First-principles data

r²SCAN+rVV10 gives Bi<sub>2</sub>InSe<sub>4</sub> (space group R-3m, No. 166) an absorption of a small sphere in water (400 to 700 nm) of 8.7 μm²/μm³ and an absorption of a small sphere in water (700 to 1350 nm) of 3.6 μm²/μm³.
DFT-r2SCAN predicts that AsCaHfP (space group R3m, No. 160) has a reflectance (450 nm) of 29 %, a reflectance (550 nm) of 47 %, a reflectance (633 nm) of 46 % and a reflectance (650 nm) of 46 %.
r²SCAN+SOC gives HfRu<sub>3</sub>TaTi (space group P3m1, No. 156) (on the lattice of TiTaNbRu3) a density of states within about 0.2 eV of the Fermi level of 0.538 states/eV per atom.
DFT-r2SCAN gives Sc6Cu5Al (space group Cmmm) a plasma frequency of 3.60 eV, a rms Fermi velocity of 3.64 ×10⁵ m/s, a resistivity times mean free path of 14.7 ×10⁻¹⁶ Ω m², a lowest plasma frequency of 3.50 eV, a highest plasma frequency of 3.67 eV and a resistivity times mean free path along best axis of 14.1 ×10⁻¹⁶ Ω m².
DFT-r2SCAN predicts that TiCoNiZn (space group F-43m) (remark: metallic, and in good metals electrons carry most of the heat) has a bulk over shear modulus of 2.00, a longitudinal sound speed of 6.03 km/s, a transverse sound speed of 3.30 km/s, a mean sound speed of 3.68 km/s, a Debye temperature of 475 K and a minimum lattice thermal conductivity of 1.3 W/(m K).
Measurements on CoI2 (P-3m1) find a = 3.968, c = 6.663 Å (CdI2 type). B3LYP predicts that α-CoI2 (space group P-3m1) (remark: it relaxed far from the starting structure) has a lattice constant a of 4.154 Å and a lattice constant c of 9.961 Å.
r²SCAN+rVV10 predicts that LiPRa (space group Pnma, No. 62) has a nearest neighbours (Li–P) of 2.56 Å and a nearest neighbours (Li–Ra) of 3.26 Å.
HSE06 + spin-orbit coupling predicts that electrons in NH4BAsO4F (space group Cc) has a Seebeck coefficient at 300 K (doping 1e+18 per cm³) of -433 μV/K, a Seebeck coefficient at 300 K (doping 1e+19 per cm³) of -240 μV/K, a Seebeck coefficient at 300 K (doping 1e+20 per cm³) of -87 μV/K and a Seebeck coefficient at 300 K (doping 1e+21 per cm³) of -20 μV/K.